Simulation summary

| crystal | space group | method | result |
|---|---|---|---|
| Ag₂Rb₃HP₄O₁₄ | #2 | r2SCAN | effective mass of electrons along the crystallographic a axis 1.0 m_0 |
| Ba₃GaB₃O₉ | #148 | r2SCAN | me* (∥ ab) 0.87 m_0; electron effective mass me* along the c direction 0.65 m_0 |
| YTl₂P₂S₇ | #15 | r2SCAN+rVV10 | electron effective mass along the b axis 0.63 m_0; me* (9° from [101̄]) 0.85 m_0; me* (5° from [101]) 3.8 m_0 |
| Ag₄CaCl₆ | #8 | r2SCAN+rVV10 | effective mass of electrons along the crystallographic a axis 0.32 m_0; electron effective mass along the b axis 0.38 m_0; effective electron mass along c* 0.42 m_0 |
| C16H11Cl2NO4 | P-1 | r2SCAN+rVV10 | conduction-band effective mass at 2° to the b direction 6.5 m_0; electron effective mass m* along a direction tilted 7° from the reciprocal axis a* 19 m_0 |
| CrLiGe₂O₆ | #15 | r2SCAN+U | electron effective mass at 5° from the a axis 1.4 m_0; electron effective mass along the b axis 2.0 m_0; electron effective mass at 5° from the normal to the ab plane 5.8 m_0 |
| ZnMgRb₂P₂ | #72 | r2SCAN+rVV10 | effective mass of electrons along the crystallographic a axis 0.25 m_0; electron effective mass me* along the c direction 0.27 m_0; electron effective mass along the b axis 1.2 m_0 |
| RbCu2(CN)3·H2O | P21/c | r2SCAN+rVV10 | electron effective mass along the b axis 0.92 m_0; electron effective mass me* along the c direction 1.2 m_0; me* (⊥ bc) 18 m_0 |
| RhAuSe₂ | #166 | r2SCAN | me* (∥ ab) 0.35 m_0; electron effective mass me* along the c direction 0.22 m_0 |
| TaTiScO₆ | #102 | r2SCAN | me* (∥ ab) 3.8 m_0; electron effective mass me* along the c direction 1.4 m_0 |
| SnKCs₂Br₆ | #87 | r2SCAN+rVV10 | me* (∥ ab) 3.5 m_0; electron effective mass me* along the c direction 4.6 m_0 |
| 1:2 ordered perovskite Nb₂CaBa₃O₉ | - | r2SCAN | me* (∥ ab) 0.91 m_0; electron effective mass me* along the c direction 1.2 m_0 |
| Sc3BS6 | Cmc21 | r2SCAN | effective mass of electrons along the crystallographic a axis 0.45 m_0; electron effective mass along the b axis 2.0 m_0; electron effective mass me* along the c direction 3.6 m_0 |
| AcO(OH) | P21 | r2SCAN | electron effective mass along the b axis 0.36 m_0; electron effective mass at 21° from the a axis 0.41 m_0; me* (3° from [101]) 0.47 m_0 |
| C₁₅H₁₂O₇ | #2 | r2SCAN+rVV10 | electron effective mass at 6° from the a axis 1.6 m_0; conduction-band effective mass at 17° to the b direction 4.1 m_0 |
| CdRaF₄ | #36 | r2SCAN | electron effective mass me* along the c direction 0.50 m_0; effective mass of electrons along the crystallographic a axis 0.50 m_0; electron effective mass along the b axis 0.55 m_0 |
| Sr(H2PO4)2 | P1 | r2SCAN+rVV10 | electron effective mass in a direction tilted 15 degrees from the c axis 0.50 m_0; me* (22° from [11̄0]) 0.51 m_0; me* (25° from [110]) 0.53 m_0 |
| SrGe2VO7 | C2 | r2SCAN+U | effective electron mass along c* 5.1 m_0; effective mass of electrons along the crystallographic a axis 15 m_0; electron effective mass along the b axis 18 m_0 |
| Zn₄P₆S₁₈ | #12 | r2SCAN+rVV10 | electron effective mass at 2° from the a axis 1.3 m_0; electron effective mass along the b axis 2.2 m_0; electron effective mass at 2° from the normal to the ab plane 25 m_0 |
| Fr2RbZrOF5 | I4mm | r2SCAN | me* (∥ ab) 0.46 m_0; electron effective mass me* along the c direction 0.39 m_0 |
| Mn₂SrP₂ | #139 | r2SCAN | me* (∥ ab) 1.2 m_0; electron effective mass me* along the c direction 0.62 m_0 |
| Hf₂Ba₃Se₇ | #139 | r2SCAN+rVV10 | me* (∥ ab) 0.17 m_0 |
| Be₂SrN₂ | #140 | r2SCAN | me* (∥ ab) 0.69 m_0; electron effective mass me* along the c direction 0.24 m_0 |
| AgLa₂SbS₅ | #36 | r2SCAN | electron effective mass me* along the c direction 0.41 m_0; electron effective mass along the b axis 0.53 m_0; effective mass of electrons along the crystallographic a axis 0.76 m_0 |